Computed values

europium hexaboride (EuB₆) in Pm-3m by vdW-DF3-opt2 -> net moment 6.82 μB/formula unit
NaLa2Sb4 in P-4m2 by PBE -> net magnetic moment 0.00 μB/formula unit
GaAlSb₂ in P-4m2 by r2SCAN+rVV10 -> net magnetic moment 0.00 μB per formula unit
Zr5RuFe4 in P4/mmm by PBEsol -> magnetic moment 0.12 μB per formula unit